Calculated properties

We ran r²SCAN on Ti₂Mo₂CN in #44 and found that its volume of the unit cell is 151.8 Å³, its number of formula units Z is 2 and its volume per atom is 12.65 Å³.
When Li₃AlGeO₅ in #33 is calculated with r²SCAN, the volume of the unit cell is 412.8 Å³ and the number of atoms in the cell is 40.